Simulation summary

r²SCAN gives CmNi2Pt3 in P6/mmm an EFG V_zz (Ni) of 1.12 ×10²¹ V/m², a η_Q(Ni) of 0.00, a magnitude of the Ni quadrupole coupling constant of 4.37 MHz and a highest ν_NQR(Ni) of 2.19 MHz.

r2SCAN+rVV10 gives Y8AsTe3S3 in R-3m a Re ε_r at 633 nm wavelength of 0.18 and an absorptive part ε_2 of the complex permittivity for 633 nm light of 11.